Computed values

When In2S3 in R-3m is calculated with HSE06+D3, the unit cell volume (hexagonal axes) is 362.3 Å³ and the number of formula units Z is 3.
When CaTaTe₃ in No. 194 is calculated with PBEsol, the unit cell volume is 291.3 Å³ and the number of formula units Z is 2.
When WMo3Se4Te4 in Cm is calculated with r2SCAN+D3(BJ)-ATM, the unit cell volume is 554.9 Å³, the number of formula units Z is 2 and the volume per atom is 23.12 Å³.
When Lu₂InGe in No. 38 is calculated with AM05, the unit cell volume is 185.0 Å³, the number of formula units Z is 2 and the volume per atom is 23.12 Å³.
We ran PBE+U on spinel MnV₂O₄ and found that its unit cell volume is 643.4 Å³ and its number of atoms in the cell is 56.
We ran MACE-MPA-0 (machine-learned potential) on Au4AlGa3O8 in P1 (remark: doubtful: it relaxed to a cell whose proportions differ from the given one's by over 8%) and found that its unit cell volume is 263.9 Å³ and its number of formula units Z is 1.
We ran SevenNet-l3i5 (machine-learned potential) on K₃SiCl₇ in No. 127 and found that its unit cell volume is 643.0 Å³ and its number of formula units Z is 2.
When ThPdAl in No. 189 is calculated with r2SCAN, the unit cell volume (Z = 3) is 192.5 Å³.
When Au₃AgSb in No. 10 is calculated with PBEsol, the unit cell volume (Z = 2) is 202.0 Å³.
We ran r2SCAN on ScAlInGaO6 in R3 and found that its unit cell volume (hexagonal axes) is 316.8 Å³ and its number of formula units Z is 3.
We ran r2SCAN on arsenopyrite-type FeAsTe and found that its unit cell volume is 215.0 Å³ and its number of atoms in the cell is 12.
When LaRh2PtB in P4/mmm is calculated with HSE06, the unit cell volume (Z = 1) is 78.39 Å³.